r²SCAN+rVV10 with HSE06 band edges predicts that Fm-3m K2Pt(111) on P42/mnm TiO2(101) has a VBM of K2Pt relative to TiO2 of 2.67 eV and a CBM of K2Pt relative to TiO2 of 1.12 eV.
r²SCAN+rVV10 with HSE06 band edges gives a hexagonal WSe2(0001)/tetragonal BaAu2O4(110) heterostructure a VBM of WSe2 relative to BaAu2O4 of 0.406 eV and a CBM of WSe2 relative to BaAu2O4 of -1.18 eV.
r²SCAN+rVV10 with HSE06 band edges predicts that a tetragonal SnO(001)/hexagonal MoS2(0001) heterostructure has a VBM of SnO relative to MoS2 of 1.07 eV and a CBM of SnO relative to MoS2 of -0.129 eV.
r²SCAN+rVV10 with dielectric-dependent hybrid r²SCAN band edges predicts that I-42d ZnSiAs2(110) on P-4m2 Si3Ge(112) [diamond structure (110)] (remark: not checked against measurements) has a VBM of ZnSiAs2 relative to Si3Ge of -0.40 eV and a CBM of ZnSiAs2 relative to Si3Ge of 0.57 eV.
r²SCAN+rVV10 with HSE06 band edges predicts that a tetragonal Ca4As2O(001)/triclinic Fe3Al2Si3(001) heterostructure has a VBM of Ca4As2O relative to Fe3Al2Si3 of -0.29 eV and a CBM of Ca4As2O relative to Fe3Al2Si3 of 0.57 eV.
r²SCAN+rVV10 with HSE06 band edges gives a trigonal CaCd2P2(10-11)/orthorhombic Cu3PSe4(010) heterostructure a VBM of CaCd2P2 relative to Cu3PSe4 of 0.424 eV and a CBM of CaCd2P2 relative to Cu3PSe4 of 0.971 eV.
r²SCAN+rVV10 with HSE06 band edges gives an orthorhombic SiSe2(100)/orthorhombic BaGeO3(001) heterostructure a VBM of SiSe2 relative to BaGeO3 of 0.67 eV and a CBM of SiSe2 relative to BaGeO3 of -2.18 eV.
r²SCAN+rVV10 with HSE06 band edges predicts that a cubic CeO2(110)/hexagonal Li3N(10-10) heterostructure has a VBM of CeO2 relative to Li3N of -2.08 eV and a CBM of CeO2 relative to Li3N of -0.61 eV.
r²SCAN+rVV10 with HSE06 band edges predicts that a tetragonal Ba2SnO4(001)/orthorhombic BaCu2Se2(100) heterostructure has a VBM of Ba2SnO4 relative to BaCu2Se2 of -1.87 eV and a CBM of Ba2SnO4 relative to BaCu2Se2 of 0.866 eV.
r²SCAN+rVV10 with HSE06 band edges gives P4/nmm SrTiN2(001) on I-4 Cu2ZnSnS4(100) a VBM of SrTiN2 relative to Cu2ZnSnS4 of 0.386 eV and a CBM of SrTiN2 relative to Cu2ZnSnS4 of 0.974 eV.
r²SCAN+rVV10 with HSE06 band edges predicts that a trigonal MgCl2(0001)/tetragonal CuGaS2(101) heterostructure has a VBM of MgCl2 relative to CuGaS2 of -3.12 eV and a CBM of MgCl2 relative to CuGaS2 of 1.70 eV.
r²SCAN+rVV10 with HSE06 band edges predicts that a rhombohedral Bi2GeTe4(0001)/monoclinic BiVO4(010) heterostructure has a VBM of Bi2GeTe4 relative to BiVO4 of 2.48 eV and a CBM of Bi2GeTe4 relative to BiVO4 of -0.316 eV.
r²SCAN+rVV10 with HSE06 band edges predicts that a trigonal B2O3(01-11)/cubic ZrCoBi(110) heterostructure has a VBM of B2O3 relative to ZrCoBi of -4.74 eV and a CBM of B2O3 relative to ZrCoBi of 2.47 eV.
r²SCAN+rVV10 with HSE06 band edges predicts that a monoclinic NdSe2(100)/cubic BeTe(110) heterostructure (remark: 4f levels left out) has a VBM of NdSe2 relative to BeTe of -0.29 eV and a CBM of NdSe2 relative to BeTe of -2.23 eV.
r²SCAN+rVV10 with HSE06 band edges predicts that a cubic RaF2(111)/cubic Ge(111) heterostructure has a VBM of RaF2 relative to Ge of -4.89 eV and a CBM of RaF2 relative to Ge of 2.24 eV.
r²SCAN+rVV10 with HSE06 band edges gives F-43m AlAs(110) on P-3m1 Mg3Sb2(0001) a VBM of AlAs relative to Mg3Sb2 of -0.60 eV and a CBM of AlAs relative to Mg3Sb2 of 0.86 eV.
r²SCAN+rVV10 with HSE06 band edges gives a tetragonal Ba4As2O(001)/triclinic Nb2Se9(001) heterostructure a VBM of Ba4As2O relative to Nb2Se9 of 0.61 eV and a CBM of Ba4As2O relative to Nb2Se9 of 0.25 eV.
r²SCAN+rVV10 with HSE06 band edges predicts that a cubic SrTiO3(100)/tetragonal Cu2CdSnS4(001) heterostructure has a VBM of SrTiO3 relative to Cu2CdSnS4 of -1.46 eV and a CBM of SrTiO3 relative to Cu2CdSnS4 of 0.81 eV.
r²SCAN+rVV10 with HSE06 band edges predicts that a tetragonal Cu2ZnSiTe4(001)/cubic InAs(100) heterostructure has a VBM of Cu2ZnSiTe4 relative to InAs of -0.468 eV and a CBM of Cu2ZnSiTe4 relative to InAs of 0.119 eV.
r²SCAN+rVV10 with HSE06 band edges gives an orthorhombic YF3(101)/rhombohedral CdCl2(0001) heterostructure a VBM of YF3 relative to CdCl2 of -1.87 eV and a CBM of YF3 relative to CdCl2 of 3.58 eV.
r²SCAN+rVV10 with HSE06 band edges predicts that a tetragonal AgGaS2(101)/cubic SrZrO3(100) heterostructure has a VBM of AgGaS2 relative to SrZrO3 of 1.62 eV and a CBM of AgGaS2 relative to SrZrO3 of -0.954 eV.
r²SCAN+rVV10 with HSE06 band edges gives Fm-3m CaS(100) on P63/mmc TlInS2(0001) a VBM of CaS relative to TlInS2 of -1.06 eV and a CBM of CaS relative to TlInS2 of 1.55 eV.
r²SCAN+rVV10 with HSE06 band edges predicts that Fm-3m CaF2(110) on P-43m Cu3VSe4(110) has a VBM of CaF2 relative to Cu3VSe4 of -4.55 eV and a CBM of CaF2 relative to Cu3VSe4 of 3.25 eV.
r²SCAN+rVV10 with HSE06 band edges gives Pm-3m Mg3NF3(100) on P21/c As2Se3(010) a VBM of Mg3NF3 relative to As2Se3 of -0.756 eV and a CBM of Mg3NF3 relative to As2Se3 of 2.76 eV.